Crystal & Symmetry & Theory & Result \\
\hline
Mn2Co3Au3 & Pmmm & DFT-r2SCAN & cell volume 114.8 Å³; number of atoms in the cell 8 \\
K$_2$Cd$_2$OSe$_2$ & C2/m & r2SCAN+rVV10 & cell volume (Z = 2) 345.1 Å³ \\
Ga$_2$SiS$_5$ & P2 & r2SCAN+rVV10 & unit cell volume 1352 Å³; number of atoms in the cell 64 \\
PdAg & C2/m & DFT-HSE06 & unit cell volume 129.7 Å³; number of atoms in the cell 8; volume per atom 16.22 Å³ \\
Na$_2$CrMoS$_4$ & P3m1 & DFT-r2SCAN & cell volume V 147.0 Å³; number of formula units Z 1 \\
Pt$_2$Al & I4/mmm & BLYP & volume of the unit cell (6 atoms) 94.83 Å³; volume per atom 15.81 Å³ \\
Zn3SeS2 & Cc & Stillinger-Weber (force field) & volume of the conventional unit cell (Z = 4) 504.6 Å³ \\
BiAsO$_3$ & P2$_1$/c & HSE06+D3 & unit cell volume 299.2 Å³; number of atoms in the cell 20 \\
Li$_3$BiN$_2$ & Cm & DFT-r2SCAN & unit cell volume (Z = 2) 188.6 Å³ \\
BaPd$_3$Zn$_2$ & P6/mmm & DFT-r2SCAN & unit cell volume (Z = 1) 113.6 Å³ \\
TiNbCo$_6$ & P4/mmm & DFT-r2SCAN & unit-cell volume 91.10 Å³; number of formula units Z 1 \\
CdZnSe2 & P3m1 & PET-OMat-S+D3(BJ) (machine-learned potential) & cell volume V 102.4 Å³; number of formula units Z 1 \\
Co6Sn4B & P63/mmc & DFT-r2SCAN & unit-cell volume (22 atoms) 316.1 Å³ \\
wurtzite gallium nitride & P6$_3$mc & r2SCAN-L & unit cell volume (Z = 2) 46.20 Å³ \\
NiAsS & Pca21 & DFT-r2SCAN & cell volume (12 atoms) 182.6 Å³; volume per atom 15.22 Å³ \\
Al2NiCu & Fm-3m & EAM (force field) & volume of the conventional unit cell (16 atoms) 218.5 Å³ \\
AgCdInS$_3$ & Cm & r2SCAN+rVV10 & volume of the conventional unit cell 294.5 Å³; number of formula units Z 2 \\
LiAl & Pm-3m & DFT-r2SCAN & unit cell volume 30.56 Å³; number of atoms in the cell 2; volume per atom 15.28 Å³ \\
TiCo2P2 & I4/mmm & DFT-r2SCAN & unit cell volume 119.3 Å³; number of formula units Z 2; volume per atom 11.93 Å³ \\
Na$_2$RaCoV$_2$O$_8$ & P-3 & r2SCAN+U & unit cell volume (Z = 1) 190.5 Å³; volume per atom 13.61 Å³ \\
CdLa$_2$SiO$_6$ & R-3 & SevenNet-l3i5 (machine-learned potential) & unit-cell volume (hexagonal axes, Z = 3) 382.8 Å³ \\
Rb$_2$NaTa$_3$S$_9$ & P-3m1 & DFT-r2SCAN & cell volume V 342.0 Å³; number of atoms in the cell 15 \\
Te$_5$Se & P1 & DFT-PBE & cell volume 203.2 Å³; number of atoms in the cell 6; volume per atom 33.87 Å³ \\
scandium tantalate (ScTaO$_4$) & Cmmm & MACE-MPA-0 (machine-learned potential) & conventional cell volume 146.0 Å³; number of formula units Z 2 \\